DFT results

Q: What does r2SCAN give for Sc$_2$ZnSi$_2$ (scandium zinc silicide) (P4/mbm, #127)?
A: The ΔH$_f$ is -0.70 eV/atom.

Q: What does r2SCAN give for intermetallic Rh$_2$NbGa (P4/mmm, #123)?
A: The ΔH$_f$ is -0.65 eV/atom.

Q: What does r2SCAN give for intermetallic Cu$_8$Sn (I4/mmm, #139)?
A: The ΔH$_f$ is 0.04 eV/atom.

Q: What does r2SCAN give for ScGa$_2$N$_3$ (scandium gallium nitride) (I4/mmm, #139)?
A: The ΔH$_f$ is -0.80 eV/atom.

Task: estimate the r2SCAN result for Rh$_4$Ti$_6$N$_5$ (rhodium titanium nitride) (P$\bar{3}$m1, #164) (spin-paired calculation).
Answer: ΔH$_f$ -1.33 eV/atom

Task: estimate the r²SCAN+rVV10 result for CH$_5$SeSBr$_3$ (P1, #1).
Answer: ΔH$_f$ -0.19 eV/atom

Q: What does r²SCAN+rVV10 give for SrCeBr$_6$ (strontium cerium bromide) (C2/c, #15)?
A: The ΔH$_f$ is -1.96 eV/atom.

Task: estimate the r2SCAN result for Ti$_3$Sb (titanium antimonide) (Cmcm, #63).
Answer: ΔH$_f$ -0.41 eV/atom

Task: estimate the PBEsol result for thorium ditelluride (Pnma, #62).
Answer: ΔH$_f$ -1.19 eV/atom

Task: estimate the PET-OMat-S (machine-learned potential) result for Ni$_3$Te$_4$ (nickel telluride) (C2/m, #12).
Answer: ΔH$_f$ -0.21 eV/atom

Q: What does r²SCAN+rVV10 give for Gd$_2$GePo (R$\bar{3}$m, #166)?
A: The ΔH$_f$ is -1.21 eV/atom.

Task: estimate the LDA result for NiAsSe (Pmn2$_1$, #31).
Answer: ΔH$_f$ -0.31 eV/atom

Q: What does r2SCAN give for LaRhTl$_4$Si$_2$ (lanthanum rhodium thallium silicide) (P4/mmm, #123)?
A: The ΔH$_f$ is -0.09 eV/atom.

Q: What does optPBE-vdW give for Sr$_3$PN (Cm, #8)?
A: The ΔH$_f$ is -0.82 eV/atom.

Q: What does r2SCAN give for HfZrSbAs (P$\bar{3}$m1, #164)?
A: The ΔH$_f$ is -1.04 eV/atom.

Task: estimate the HSE06 result for CdInGaSnO$_6$ (R3, #146).
Answer: ΔH$_f$ -1.57 eV/atom

Q: What does PET-OMat-S (machine-learned potential) give for NbW$_2$B$_6$ (niobium tungsten boride) (R$\bar{3}$m, #166)?
A: The ΔH$_f$ is -0.28 eV/atom.

Task: estimate the r2SCAN result for Sr2Al2O5 (P-1).
Answer: ΔH$_f$ -3.26 eV/atom

Q: What does AM05 give for KLi$_6$BiO$_6$ (potassium lithium bismuth oxide) (R$\bar{3}$m, #166)?
A: The ΔH$_f$ is -1.76 eV/atom.

Task: estimate the PET-OMat-S (machine-learned potential) result for BeAu$_2$SiTe$_4$ (I$\bar{4}$, #82).
Answer: ΔH$_f$ -0.11 eV/atom

Q: What does HSE06 give for Pb4SnS3Se2 (Imm2)?
A: The ΔH$_f$ is -0.53 eV/atom.

Q: What does r²SCAN+rVV10 give for ScGa2CrSe6 (Pmn21)?
A: The ΔH$_f$ is -1.05 eV/atom.

Q: What does PBEsol give for ZrPtO$_4$ (zirconium platinum oxide) (I4$_1$md, #109)?
A: The ΔH$_f$ is -1.99 eV/atom.

Task: estimate the BEEF-vdW result for TaCoRh (C2/m).
Answer: ΔH$_f$ -0.33 eV/atom

Task: estimate the HSE06 result for CdHg$_4$S$_2$Se$_3$ (Imm2, #44).
Answer: ΔH$_f$ -0.37 eV/atom

Task: estimate the rVV10 result for V$_2$W$_2$O$_{11}$ (vanadium tungsten oxide) (R$\bar{3}$m, #166).
Answer: ΔH$_f$ -2.25 eV/atom

Q: What does r²SCAN+U give for cobalt(III) phosphate (Pna2$_1$, #33)?
A: The ΔH$_f$ is -1.89 eV/atom.

Task: estimate the PBEsol result for intermetallic ZrCuIn$_2$ (P4/mmm, #123).
Answer: ΔH$_f$ -0.25 eV/atom

Task: estimate the r2SCAN result for intermetallic TbRhSn (P$\bar{6}$2m, #189).
Answer: ΔH$_f$ -0.97 eV/atom

Task: estimate the r2SCAN result for Ge$_2$MoN$_4$ (P6$_3$/mmc, #194).
Answer: ΔH$_f$ -0.34 eV/atom

Task: estimate the r²SCAN+rVV10 result for SrTh$_2$Te$_5$ (strontium thorium telluride) (P2$_1$/c, #14).
Answer: ΔH$_f$ -1.59 eV/atom

Task: estimate the rVV10 result for RbAlO2 (I-42d).
Answer: ΔH$_f$ -2.77 eV/atom